At the r²SCAN+rVV10 level, Ho6RhBi2 in #189 shows an average second-order on-site IFC of Ho atoms of 86 N/m, an average second-order on-site IFC of Rh atoms of 55 N/m and an average second-order on-site IFC of Bi atoms of 95 N/m.

According to DFT-r2SCAN, CuNb2O6 in #60 has an average second-order on-site IFC of Cu atoms of 186 N/m, an average second-order on-site IFC of Nb atoms of 494 N/m and an average second-order on-site IFC of O atoms of 226 N/m.

At the DFT-r2SCAN level, rhombohedral LaAlO3 in R-3c shows an average second-order on-site IFC of La atoms of 196 N/m, an average second-order on-site IFC of Al atoms of 318 N/m and an average second-order on-site IFC of O atoms of 206 N/m.

According to DFT-r2SCAN, chalcopyrite-type ZnSnP2 has an average second-order on-site IFC of Zn atoms of 108 N/m, an average second-order on-site IFC of Sn atoms of 190 N/m and an average second-order on-site IFC of P atoms of 173 N/m.